Simulation summary

compound & space group & case & functional & remark & result \\
\hline
CsScMnCl6 & P312 & - & PET-OMat-S (machine-learned potential) & - & single-crystal elastic constant C44 5.34 GPa; Poisson's ratio (Hill) 0.316; aggregate compressional wave velocity V_P 3.104 km s⁻¹; transverse acoustic velocity v_T in polycrystalline form 1.609 km s⁻¹; Debye temperature derived from elastic moduli 167.1 K \\
ordered Cd0.25Hg0.75Se0.5Te0.5 & R3m & - & PBEsol & - & single-crystal elastic constant C44 12.16 GPa; Poisson's ratio (Hill) 0.362; aggregate compressional wave velocity V_P 2.941 km s⁻¹; transverse acoustic velocity v_T in polycrystalline form 1.368 km s⁻¹; Debye temperature derived from elastic moduli 145.2 K \\
V2MnPd9 & P4/mmm & on the lattice of Nb2MnPd9 & PET-OMat-S (machine-learned potential) & - & single-crystal elastic constant C44 79.62 GPa; Poisson's ratio (Hill) 0.291; aggregate compressional wave velocity V_P 4.607 km s⁻¹; transverse acoustic velocity v_T in polycrystalline form 2.502 km s⁻¹; Debye temperature derived from elastic moduli 333.0 K \\
Zr2NiGa3 & R-3m & - & PET-OMat-S (machine-learned potential) & - & single-crystal elastic constant C44 75.97 GPa; Poisson's ratio (Hill) 0.246; aggregate compressional wave velocity V_P 5.389 km s⁻¹; transverse acoustic velocity v_T in polycrystalline form 3.129 km s⁻¹; Debye temperature derived from elastic moduli 406.6 K \\
PtAgIr6 & P4/mmm & - & PET-OMat-S (machine-learned potential) & - & single-crystal elastic constant C44 139.8 GPa; Poisson's ratio (Hill) 0.310; aggregate compressional wave velocity V_P 4.650 km s⁻¹; transverse acoustic velocity v_T in polycrystalline form 2.440 km s⁻¹; Debye temperature derived from elastic moduli 329.8 K \\
tribarium diantimonide (Ba3Sb2) & P-3m1 & - & PBEsol & - & single-crystal elastic constant C44 15.00 GPa; Poisson's ratio (Hill) 0.299; aggregate compressional wave velocity V_P 3.015 km s⁻¹; transverse acoustic velocity v_T in polycrystalline form 1.615 km s⁻¹; Debye temperature derived from elastic moduli 153.8 K \\
Fe7Ga & Fm-3m & - & PBEsol & doubtful: the cell isn't fully relaxed & single-crystal elastic constant C44 109.4 GPa; maximum local spin moment 1.939 Bohr magnetons; Poisson's ratio (Hill) 0.179; aggregate compressional wave velocity V_P 4.379 km s⁻¹; transverse acoustic velocity v_T in polycrystalline form 2.739 km s⁻¹; Debye temperature derived from elastic moduli 405.4 K \\
Ba2Sr2Ir2O9 & P-3m1 & - & MACE-MPA-0 (machine-learned potential) & - & single-crystal elastic constant C44 46.09 GPa; maximum zone-centre vibrational frequency of the computational cell 737.2 cm⁻¹; Poisson's ratio (Hill) 0.272; aggregate compressional wave velocity V_P 4.467 km s⁻¹; transverse acoustic velocity v_T in polycrystalline form 2.502 km s⁻¹; Debye temperature derived from elastic moduli 324.4 K \\